At the r²SCAN level, orthorhombic AlPdHo shows a holmium 5d density of states at the Fermi energy per eV per holmium atom of 0.53, a palladium 4d density of states at the Fermi energy per eV per palladium atom of 0.12 and an aluminum 3p density of states at the Fermi energy per eV per aluminum atom of 0.39.
At the r²SCAN level, InZnRh4Sc2 in P4/mmm shows a scandium 3d density of states at the Fermi energy per eV per scandium atom of 0.32, a rhodium 4d density of states at the Fermi energy per eV per rhodium atom of 0.28, a zinc 3d density of states at the Fermi energy per eV per zinc atom of 0.008, an indium 5s density of states at the Fermi energy per eV per indium atom of 0.053 and an indium 5p density of states at the Fermi energy per eV per indium atom of 0.33.
At the r²SCAN level, ZnRuNiNb in F-43m shows a niobium 4d density of states at the Fermi energy per eV per niobium atom of 0.87, a nickel 3d density of states at the Fermi energy per eV per nickel atom of 0.79, a ruthenium 4d density of states at the Fermi energy per eV per ruthenium atom of 0.51 and a zinc 3d density of states at the Fermi energy per eV per zinc atom of 0.015.
At the r²SCAN level, AuPdY2 in Amm2 shows an yttrium 4d density of states at the Fermi energy per eV per yttrium atom of 0.74, a palladium 4d density of states at the Fermi energy per eV per palladium atom of 0.078 and a gold 5d density of states at the Fermi energy per eV per gold atom of 0.047.
According to r²SCAN, Co3NiAs3S5 in R3 has a nickel 3d density of states at the Fermi energy per eV per nickel atom of 0.34, a cobalt 3d density of states at the Fermi energy per eV per cobalt atom of 0.44, an arsenic 4s density of states at the Fermi energy per eV per arsenic atom of 0.042, an arsenic 4p density of states at the Fermi energy per eV per arsenic atom of 0.11 and a sulfur 3p density of states at the Fermi energy per eV per sulfur atom of 0.18.
At the r²SCAN level, Co2KS2 in I4/mmm shows a cobalt 3d density of states at the Fermi energy per eV per cobalt atom of 0.86 and a sulfur 3p density of states at the Fermi energy per eV per sulfur atom of 0.035.
According to r²SCAN, GaAu3Cs3 in C2/m has a gold 5d density of states at the Fermi energy per eV per gold atom of 0.042, a gallium 4s density of states at the Fermi energy per eV per gallium atom of 0.081 and a gallium 4p density of states at the Fermi energy per eV per gallium atom of 0.98.
According to r²SCAN, Al4GaIr3La2 in P-4m2 has a lanthanum 5d density of states at the Fermi energy per eV per lanthanum atom of 0.83, a lanthanum 4f density of states at the Fermi energy per eV per lanthanum atom of 0.10, an iridium 5d density of states at the Fermi energy per eV per iridium atom of 0.59, a gallium 4s density of states at the Fermi energy per eV per gallium atom of 0.061, a gallium 4p density of states at the Fermi energy per eV per gallium atom of 0.27 and an aluminum 3p density of states at the Fermi energy per eV per aluminum atom of 0.51.